1. BiMgInBr6 (P-31c): r2SCAN+rVV10 electron effective mass 0.87 electron masses
2. CuHg2InSe4 (Cm): r2SCAN+rVV10 formation energy -0.36 eV per atom